First-principles data

cubic La2Tc2O7 [Fd-3m, #227] by r2SCAN → magnetic moment 0.0 μB/atom
monoclinic ScBr2Cl [C2/m, #12] by r2SCAN+rVV10 → magnetic moment 0.0 μB/atom
orthorhombic La2CuSn6 [Amm2, #38] by r2SCAN → magnetic moment 0.0 μB/atom
hexagonal UFeGa [P-62m, #189] by r2SCAN → magnetic moment 0.2 μB/atom
monoclinic Li2MnInS4 [P2/m, #10] by r2SCAN → magnetic moment 0.5 μB/atom
TaMnNi4 [F-43m] by r2SCAN → magnetic moment 0.8 μB/atom
monoclinic Na3Tl3FeO8 [C2/m, #12] by r2SCAN → magnetic moment 0.0 μB/atom
triclinic La7Cu16NiO32 [P1, #1] by r2SCANh (remark: the magnetic order is undecided) → magnetic moment 0.1 μB/atom
Ti3Cr8Al [R3m] by r2SCAN → magnetic moment 0.0 μB/atom
tetragonal Ag2HgGeTe4 [I-4, #82] by r2SCAN+rVV10 → magnetic moment 0.0 μB/atom
cubic Ba2MgRuO6 [Fm-3m, #225] by r2SCAN → magnetic moment 0.2 μB/atom
Y2Bi3Te [P4mm] by r2SCAN → magnetic moment 0.0 μB/atom
orthorhombic MgNiPd14 [Amm2, #38] by r2SCAN → magnetic moment 0.3 μB/atom
monoclinic TlMn2S4 [P2/m, #10] by r2SCAN → magnetic moment 1.0 μB/atom
hexagonal Hf4PbC3 [P63/mmc, #194] by r2SCAN → magnetic moment 0.0 μB/atom
AuIn3O6 [C2/m] by HSE06 → magnetic moment 0.0 μB/atom